Computed values

When monoclinic Ag2Pt4SeS5 in Cm is calculated with DFT (r2SCAN), the unit-cell volume is 458.2 Å³, the number of formula units Z is 2 and the volume per atom is 19.09 Å³.
We ran PBE+U on orthorhombic Gd3Pt2Ga9 intermetallic in Immm and found that its unit-cell volume is 534.5 Å³ and its number of atoms in the cell is 28.
We ran EAM (force field) on tetragonal ZrAg intermetallic in P4/mmm and found that its unit-cell volume (2 atoms) is 40.55 Å³.
When tetragonal Mn4CoNiAl2 intermetallic in P-4m2 is calculated with PET-OMat-S (machine-learned potential), the unit-cell volume is 95.02 Å³ and the number of atoms in the cell is 8.
When omega-phase titanium is calculated with spline MEAM (force field), the unit-cell volume (3 atoms) is 51.73 Å³.
When chalcopyrite BeGeP2 is calculated with HSE06+D3, the unit-cell volume is 268.0 Å³ and the number of atoms in the cell is 16.
When triclinic tin niobium oxide (Sn7Nb12O44) in P-1 is calculated with DFT (r2SCAN), the unit-cell volume is 770.5 Å³ and the number of atoms in the cell is 63.
When Y3Sc3RhSi2 in P-62m is calculated with PET-OMAD-S (machine-learned potential), the unit-cell volume (9 atoms) is 195.6 Å³.
When rhombohedral tantalum zinc carbide (Ta2ZnC) in R-3m is calculated with r²SCAN+SOC, the unit-cell volume (hexagonal axes, Z = 3) is 170.2 Å³.
When In2Al2SbAs3 in Cm is calculated with SCAN+rVV10, the unit-cell volume is 426.8 Å³ and the number of formula units Z is 2.
We ran hybrid DFT (HSE06) on orthorhombic mercury zinc telluride (HgZn3Te4) in Pmm2 and found that its unit-cell volume is 243.8 Å³ and its number of atoms in the cell is 8.
We ran SevenNet-l3i5 (machine-learned potential) on trigonal tin aluminum carbide (SnAl2C2) in P-3m1 and found that its unit-cell volume (5 atoms) is 67.74 Å³.
When tetragonal titanium niobium germanide (TiNbGe) in I4/mmm is calculated with DFT (r2SCAN), the unit-cell volume is 203.4 Å³ and the number of atoms in the cell is 12.
We ran PET-OMat-S (machine-learned potential) on trigonal CaGe2 (calcium digermanide) in P-3m1 and found that its unit-cell volume (3 atoms) is 70.97 Å³.
When LaRu3B2 in P6/mmm is calculated with DFT (r2SCAN), the unit-cell volume (Z = 1) is 81.42 Å³ and the volume per atom is 13.57 Å³.
We ran DFT (r2SCAN) on tetragonal hafnium gallium antimonide (Hf2GaSb3) in P-4m2 and found that its unit-cell volume (Z = 1) is 132.7 Å³.
When tetragonal yttrium tin phosphide (Y8Sn5P) in I-4 is calculated with DFT (r2SCAN), the unit-cell volume is 773.4 Å³, the number of formula units Z is 2 and the volume per atom is 27.62 Å³.
When ScHfNO2 in I212121 is calculated with DFT (r2SCAN), the unit-cell volume is 243.8 Å³ and the number of atoms in the cell is 20.
When monoclinic V8CrAl2 intermetallic in C2/m is calculated with DFT (r2SCAN), the unit-cell volume (22 atoms) is 300.7 Å³.
We ran DFT (LDA) on scheelite-type lead tungstate and found that its unit-cell volume (Z = 4) is 345.2 Å³ and its volume per atom is 14.38 Å³.
We ran PET-OMat-S (machine-learned potential) on orthorhombic magnesium cadmium zinc selenide (Mg3Cd2Zn3Se8) in Cmm2 and found that its unit-cell volume is 843.1 Å³ and its number of atoms in the cell is 32.
We ran vdW-DF2 on CsCl-type GaRh and found that its unit-cell volume is 30.82 Å³ and its number of atoms in the cell is 2.
When monoclinic hafnium zirconium nitride (Hf5ZrN4) in C2/m is calculated with DFT (r2SCAN), the unit-cell volume is 280.0 Å³ and the number of formula units Z is 2.
We ran DFT (PBEsol) on tetragonal hafnium cobalt carbide (HfCoC2) in P4/nmm and found that its unit-cell volume (Z = 2) is 77.77 Å³.
When NiSiGe in Pmn21 is calculated with DFT (r2SCAN), the unit-cell volume is 86.35 Å³ and the number of atoms in the cell is 6.
When trigonal gallium aluminum arsenide (GaAlAs2) in P3m1 is calculated with rSCAN, the unit-cell volume is 91.63 Å³ and the number of formula units Z is 1.
We ran DFT (PBEsol) on orthorhombic ScCa3NSb2 in Immm and found that its unit-cell volume is 330.4 Å³, its number of formula units Z is 2 and its volume per atom is 23.60 Å³.
When monoclinic potassium molybdenum oxide (K3Mo10O30) in C2/m is calculated with r²SCAN0, the unit-cell volume is 1203 Å³ and the number of formula units Z is 2.
When trigonal BiGe2SbTe5 in P3m1 is calculated with rev-vdW-DF2, the unit-cell volume (Z = 1) is 275.9 Å³ and the volume per atom is 30.66 Å³.
When Li2BiNbO6 in P4/m is calculated with DFT (r2SCAN), the unit-cell volume (Z = 1) is 120.3 Å³.
We ran PET-OMAD-S (machine-learned potential) on orthorhombic Mo2RuCuAl8 intermetallic in Pmm2 and found that its unit-cell volume (Z = 1) is 210.3 Å³.
We ran PET-OMAD-S+D3(BJ) (machine-learned potential) on Cd4Se3Te in Cm and found that its unit-cell volume is 457.7 Å³ and its number of atoms in the cell is 16.